Calculated properties

Holes in CdSbP in C2, No. 5 was studied in HSE06 with spin–orbit coupling, where its Seebeck coefficient S at T = 900 K and doping concentration 1e+18 cm⁻³ equals 347 μV/K, its Seebeck coefficient S at T = 900 K and doping concentration 1e+19 cm⁻³ equals 413 μV/K, its Seebeck coefficient S at T = 900 K and doping concentration 1e+20 cm⁻³ equals 231 μV/K and its Seebeck coefficient S at T = 900 K and doping concentration 1e+21 cm⁻³ equals 87 μV/K.
Within HSE06 with spin–orbit coupling, holes in calcium bismuth sulfide CaBi4S7 in Cm, No. 8 is found to have a Seebeck coefficient S at T = 300 K and doping concentration 1e+18 cm⁻³ of 420 μV/K, a Seebeck coefficient S at T = 300 K and doping concentration 1e+19 cm⁻³ of 238 μV/K, a Seebeck coefficient S at T = 300 K and doping concentration 1e+20 cm⁻³ of 140 μV/K and a Seebeck coefficient S at T = 300 K and doping concentration 1e+21 cm⁻³ of 66 μV/K.
La3NiGa3 intermetallic in C2/m, No. 12 was studied in DFT (r2SCAN), where its electric field gradient Vzz at Ni equals 2.63 ×10²¹ V/m², its nickel electric field gradient (EFG) asymmetry parameter equals 0.78, its magnitude of the Ni quadrupole coupling constant equals 10.3 MHz and its frequency of the uppermost Ni NQR line equals 5.66 MHz.
La2Pt3Pd4 in Fmmm was studied in r2SCAN-L (remark: doubtful: it includes the strain energy of another functional's geometry), where its formation energy from the elements equals -0.81 eV per atom.
Mg2MnPt3 intermetallic in Cmmm, No. 65 was studied in DFT (r2SCAN), where its maximum local spin magnetic moment μ_spin within a sphere equals 4.07 Bohr magnetons.
Within r2SCAN with spin–orbit coupling, Cs2Ga6Ge3Te14 in P-3m1, No. 164 is found to have a valence-band spin splitting of 0.00 meV, a valence-band spin-splitting strength αv of 0.00 eV Å, a spin-splitting energy ΔE (CB) of 0.00 meV and a conduction-band spin-splitting coefficient α of 0.00 eV Å.
Within DFT (r2SCAN), the Ca_Ga–Vac_Ga pair in wurtzite GaN in P6_3mc, No. 186 (remark: Ca_Ga–v_Ga(+1) can rearrange into a lower defect; the host may rearrange around Ca_Ga–v_Ga(+1); the host may rearrange around Ca_Ga–v_Ga(0); Ca_Ga–v_Ga can rearrange into a lower defect) is found to have an E(0/+1) - E_VBM of 0.45 eV.
C24H23BrO3 in P1, No. 1 was studied in r2SCAN+rVV10, where its carbon 2p occupation number per atom equals 2.8, its C 2p-band center vs. VBM (occupied states) equals -5.13 eV, its hydrogen 1s occupation number per atom equals 0.7, its H 1s-band center vs. VBM (occupied states) equals -5.76 eV, its oxygen 2p occupation number per atom equals 4.4 and its O 2p-band center vs. VBM (occupied states) equals -4.91 eV.
Within rVV10, the tin lead oxide SnPb2O4 in P1, No. 1 ((001) plane strained biaxially by +4.5%) is found to have a calculated lowest direct band-gap energy E_dir of 1.545 eV.
the titanium platinum carbide Ti2PtC in R-3m, No. 166 was studied in DFT (r2SCAN), where its L* equals 72, its CIELAB a* (+ red, − green) equals -2, its colour coordinate b* equals -5 and its C* (CIELAB color) equals 5.
Within DFT (r2SCAN), the barium hafnium zirconium oxide Ba3HfZr2O9 in P-3m1, No. 164 (calculated at 600 K) is found to have a frequency at which the normalised accumulated lattice thermal conductivity for 100 nm crystallites reaches 50% of 121 1/cm and a frequency at which the normalised accumulated lattice thermal conductivity for 100 nm crystallites reaches 90% of 312 1/cm.
Within DD-RSH-CAM, the H_i defect in platinum tin sulfide Pt2SnS6 in C2/m, No. 12 is found to have an E(0/+1) - E_VBM of 1.20 eV, a donor ionization energy (0/+1) of 0.80 eV, an acceptor ionization energy (-1/0) of 1.33 eV and an E_CBM - E(-1/0) of 0.67 eV.